At the Meep, on r2SCAN with the gap of HSE06 level, double perovskite Dy2NiRuO6 shows a contrast of the mask's dense lines of 100 % and a mask's difference in best focus between two pitches of 15.4 nm.